## amorphous Ta2O5, Pd on Ta's site, mean over sites
HSE results
remark: this method missed its lab check; a learned potential made the glass
vertical level above valence band (charge -2 to -1): 0.71 eV
vertical level below conduction band (charge -2 to -1): 4.17 eV
vertical level above valence band (charge -2 to -3): 3.86 eV
vertical level below conduction band (charge -2 to -3): 1.02 eV
vertical level above valence band (charge -3 to -2): 1.23 eV
vertical level below conduction band (charge -3 to -2): 3.66 eV

## amorphous N0.5714Si0.4286, point defect Sb_Si, mean over sites
HSE results
remark: this method missed its lab check in oxides; a learned potential made the glass
vertical level above valence band (charge -1 to 0): 0.57 eV
vertical level below conduction band (charge -1 to 0): 3.67 eV

## amorphous Hf0.1818Si0.1818N0.1818O0.4545, point defect Cl_O, mean over sites
HSE results
remark: this method missed its lab check in oxides; a learned potential made the glass; only 1 of 6 sites gave a value
vertical level above valence band (charge -1 to 0): 0.85 eV
vertical level below conduction band (charge -1 to 0): 3.77 eV